formula	symmetry	method	remark	result
c-Zr3N4	I-43d	r²SCAN	-	energy of formation -1.75 eV per atom
PtSi	I4/mcm	r²SCAN	-	colour CIELAB (L*) 64; colour CIELAB (a*) -3; colour CIELAB (b*) -10; colour CIELAB (C*) 11
TbTeF	P213	r²SCAN	4f moments left out	net moment 0.00 μB per atom
KTa14Si14N35	P-6	r²SCAN+rVV10	-	density 7.40 g/cm³; energy above competing phases 55 meV/atom; cohesive energy 6.82 eV/atom; states at Fermi level 0.19 per eV per atom